Simulation summary

Formula & Symmetry & Theory & Remark & Result & experimental value \\
\hline
Ba3Zn3(TeO6)(PO4)2 & P321 & hybrid DFT (HSE06) & - & high-frequency relative permittivity 3.01; RI 1.73; birefringence 0.017; normal-incidence reflectance below the band gap 0.072; clamped-ion polarisability 31.6 Å³ per formula unit & - \\
SrSnS2 & Cm & r2SCAN and r2SCAN+rVV10 & has imaginary modes & high-frequency relative permittivity 9.87; RI 3.14; birefringence 0.667; normal-incidence reflectance below the band gap 0.267; clamped-ion polarisability 18.7 Å³ per formula unit; largest ωLO among the polar modes 286 1/cm & - \\
MgNiGa4O8 & R3m & r2SCAN+U and HSE06 & - & high-frequency relative permittivity 3.62; ionic dielectric constant ε_ion 6.37; RI 1.90; birefringence 0.001; normal-incidence reflectance below the band gap 0.097; clamped-ion polarisability 16.0 Å³ per formula unit & - \\
HfCu2Te2S & C2/m, no. 12 & DFT (r2SCAN) & - & high-frequency relative permittivity 11.0; ionic dielectric constant ε_ion 3.02; RI 3.32; birefringence 0.519; normal-incidence reflectance below the band gap 0.288; clamped-ion polarisability 25.6 Å³ per formula unit & - \\
BiAlCdTe & R3m, no. 160 & r2SCAN and r2SCAN+rVV10 & - & high-frequency relative permittivity 11.4; ionic dielectric constant ε_ion 2.43; RI 3.38; birefringence 0.136; normal-incidence reflectance below the band gap 0.296; clamped-ion polarisability 24.5 Å³ per formula unit & - \\
Ba2O2F2 & C2/m, no. 12 & hybrid DFT (HSE06) & - & high-frequency relative permittivity 2.59; RI 1.61; birefringence 0.068; normal-incidence reflectance below the band gap 0.055; clamped-ion polarisability 9.35 Å³ per formula unit & - \\
BaSb2B4O12 & C2/c, no. 15 & DFT (r2SCAN) & - & high-frequency relative permittivity 3.06; ionic dielectric constant ε_ion 6.01; RI 1.75; birefringence 0.091; normal-incidence reflectance below the band gap 0.074; clamped-ion polarisability 21.8 Å³ per formula unit & - \\
iron(II) titanate & P1, no. 1 & hybrid DFT (HSE06) & - & high-frequency relative permittivity 5.27; RI 2.30; birefringence 0.171; normal-incidence reflectance below the band gap 0.155; clamped-ion polarisability 7.45 Å³ per formula unit & FeTiO3 (ilmenite, R-3): refractive index 2.7 (at 589 nm, in the basal plane) \\
PbTi(PO4)2 & C2/c & DFT (r2SCAN) & has imaginary modes & high-frequency relative permittivity 3.78; RI 1.94; birefringence 0.066; normal-incidence reflectance below the band gap 0.103; clamped-ion polarisability 18.4 Å³ per formula unit; largest ωLO among the polar modes 1166 1/cm & - \\
SnMn2S4 & Cmmm, no. 65 & hybrid DFT (HSE06) & - & high-frequency relative permittivity 6.49; RI 2.55; birefringence 0.188; normal-incidence reflectance below the band gap 0.190; clamped-ion polarisability 21.7 Å³ per formula unit & - \\
V4SrCs2O12 & P4/mmm, no. 123 & hybrid DFT (HSE06) & - & high-frequency relative permittivity 2.98; RI 1.73; birefringence 0.011; normal-incidence reflectance below the band gap 0.071; clamped-ion polarisability 33.4 Å³ per formula unit & - \\
CoBiBa2O5 & Cmc21, no. 36 & r2SCAN+U and HSE06 & has imaginary modes & high-frequency relative permittivity 4.60; RI 2.14; birefringence 0.188; normal-incidence reflectance below the band gap 0.132; clamped-ion polarisability 20.4 Å³ per formula unit; largest ωLO among the polar modes 657 1/cm & - \\